Li6NBr3 (Fm-3m) by rSCAN -> volume of the conventional unit cell (40 atoms) 717.0 Å³
rhombohedral Cd1 Hg1 Se1 Te1 (R3m, no. 160) by MACE-MPA-0 (machine-learned potential) -> volume of the conventional unit cell (hexagonal axes, 12 atoms) 406.9 Å³
Mn2Ni3Al (P-3m1) by r2SCAN meta-GGA -> volume of the conventional unit cell 145.4 Å³, number of formula units Z 2
monoclinic In1 Lu1 O7 Si2 (C2, no. 5) by r2SCAN meta-GGA -> volume of the conventional unit cell 269.6 Å³, number of atoms in the cell 22
tetragonal Be1 Mg1 O4 Zn2 (I-42m, no. 121) by MACE-MPA-0 (machine-learned potential) -> volume of the conventional unit cell 172.3 Å³, number of atoms in the cell 16
monoclinic Bi3 Ge2 Mg2 P1 (C2, no. 5) by r2SCAN meta-GGA -> volume of the conventional unit cell (Z = 2) 491.2 Å³
BaSrSnSe4 (Ama2) by r²SCAN+rVV10 -> volume of the conventional unit cell (Z = 4) 902.4 Å³, volume per atom 32.23 Å³
orthorhombic Sn1 Ta1 V1 (Imma, no. 74) by DFT (PBEsol) -> volume of the conventional unit cell 205.0 Å³, number of atoms in the cell 12
orthorhombic Ga5 Li13 (Amm2, no. 38) by DFT (PBE) -> volume of the conventional unit cell 573.8 Å³, number of formula units Z 2, volume per atom 15.94 Å³
HgHI (P1) by r²SCAN+D3(BJ) -> volume of the conventional unit cell (Z = 2) 180.4 Å³
rhombohedral Al12 Co1 Ni3 Ta8 (R-3m, no. 166) by BEEF-vdW -> volume of the conventional unit cell (hexagonal axes) 1071 Å³, number of formula units Z 3
L12 Ni3Mn by DFT-LDA -> volume of the conventional unit cell (Z = 1) 41.29 Å³
cubic Cd2 Mn1 Rh1 (Fm-3m, no. 225) by DFT (PBE) -> volume of the conventional unit cell 274.9 Å³, number of atoms in the cell 16
monoclinic yttrium sesquitelluride (Y2Te3) (C2/m, no. 12) by r²SCAN+rVV10 -> volume of the conventional unit cell (40 atoms) 1381 Å³
tetragonal Co1 Cu2 Zr1 (I4/mmm, no. 139) by PET-OMat-S (machine-learned potential) -> volume of the conventional unit cell (Z = 2) 110.1 Å³, volume per atom 13.76 Å³
rhombohedral Hf1 In2 Mn1 O6 (R3, no. 146) by r²SCAN+U -> volume of the conventional unit cell (hexagonal axes, 30 atoms) 375.0 Å³